Calculated properties

When tetragonal Mg2ZnIn(102) surface (space group P4/mmm) (Mg termination above ZnIn) is calculated with DFT (r2SCAN), the work function φ is 3.82 eV. When tetragonal YNi2Si2(103) surface (space group I4/mmm) (Ni termination above Si) is calculated with DFT (r2SCAN), the work function φ is 4.13 eV.